## CrGeO<sub>6</sub>Sb (space group P4<sub>2</sub>nm, #102)
r²SCAN+U results
vibrational Helmholtz free energy at 50 K: 81 meV atom⁻¹
vibrational Helmholtz free energy at 100 K: 80 meV atom⁻¹
vibrational Helmholtz free energy at 200 K: 74 meV atom⁻¹
vibrational Helmholtz free energy at 298 K: 63 meV atom⁻¹
vibrational Helmholtz free energy at 600 K: -6 meV atom⁻¹
vibrational Helmholtz free energy at 1000 K: -150 meV atom⁻¹

## Sr2MnAs2 (space group Ibam)
r²SCAN+rVV10 results
vibrational Helmholtz free energy at 50 K: 24 meV atom⁻¹
vibrational Helmholtz free energy at 100 K: 19 meV atom⁻¹
vibrational Helmholtz free energy at 200 K: -4 meV atom⁻¹
vibrational Helmholtz free energy at 298 K: -39 meV atom⁻¹
vibrational Helmholtz free energy at 600 K: -189 meV atom⁻¹
vibrational Helmholtz free energy at 1000 K: -448 meV atom⁻¹

## FeLi<sub>4</sub>O<sub>6</sub>Sb (space group C2, #5)
r²SCAN+U results
vibrational Helmholtz free energy at 50 K: 68 meV atom⁻¹
vibrational Helmholtz free energy at 100 K: 67 meV atom⁻¹
vibrational Helmholtz free energy at 200 K: 61 meV atom⁻¹
vibrational Helmholtz free energy at 298 K: 47 meV atom⁻¹
vibrational Helmholtz free energy at 600 K: -31 meV atom⁻¹
vibrational Helmholtz free energy at 1000 K: -190 meV atom⁻¹

## CrO<sub>24</sub>P<sub>6</sub>Sb<sub>3</sub> (space group R3, #146)
r²SCAN+U results
vibrational Helmholtz free energy at 50 K: 96 meV atom⁻¹
vibrational Helmholtz free energy at 100 K: 95 meV atom⁻¹
vibrational Helmholtz free energy at 200 K: 88 meV atom⁻¹
vibrational Helmholtz free energy at 298 K: 76 meV atom⁻¹
vibrational Helmholtz free energy at 600 K: 6 meV atom⁻¹
vibrational Helmholtz free energy at 1000 K: -136 meV atom⁻¹

## gallium aluminum antimonide GaAl<sub>4</sub>Sb<sub>5</sub> (space group Imm2, #44)
r²SCAN+rVV10 results
vibrational Helmholtz free energy at 50 K: 34 meV atom⁻¹
vibrational Helmholtz free energy at 100 K: 30 meV atom⁻¹
vibrational Helmholtz free energy at 200 K: 11 meV atom⁻¹
vibrational Helmholtz free energy at 298 K: -19 meV atom⁻¹
vibrational Helmholtz free energy at 600 K: -152 meV atom⁻¹
vibrational Helmholtz free energy at 1000 K: -388 meV atom⁻¹

## mercury cadmium selenide HgCd<sub>4</sub>Se<sub>5</sub> (space group R3m, #160)
r²SCAN+rVV10 results
vibrational Helmholtz free energy at 50 K: 20 meV atom⁻¹
vibrational Helmholtz free energy at 100 K: 11 meV atom⁻¹
vibrational Helmholtz free energy at 200 K: -19 meV atom⁻¹
vibrational Helmholtz free energy at 298 K: -61 meV atom⁻¹
vibrational Helmholtz free energy at 600 K: -232 meV atom⁻¹
vibrational Helmholtz free energy at 1000 K: -520 meV atom⁻¹

## Mg2SeS (space group P-4m2)
r2SCAN meta-GGA results
vibrational Helmholtz free energy at 50 K: 40 meV atom⁻¹
vibrational Helmholtz free energy at 100 K: 37 meV atom⁻¹
vibrational Helmholtz free energy at 200 K: 22 meV atom⁻¹
vibrational Helmholtz free energy at 298 K: -3 meV atom⁻¹
vibrational Helmholtz free energy at 600 K: -121 meV atom⁻¹
vibrational Helmholtz free energy at 1000 K: -335 meV atom⁻¹

## double perovskite barium manganese tungstate
r²SCAN+U results
vibrational Helmholtz free energy at 50 K: 54 meV atom⁻¹
vibrational Helmholtz free energy at 100 K: 52 meV atom⁻¹
vibrational Helmholtz free energy at 200 K: 39 meV atom⁻¹
vibrational Helmholtz free energy at 298 K: 17 meV atom⁻¹
vibrational Helmholtz free energy at 600 K: -88 meV atom⁻¹
vibrational Helmholtz free energy at 1000 K: -283 meV atom⁻¹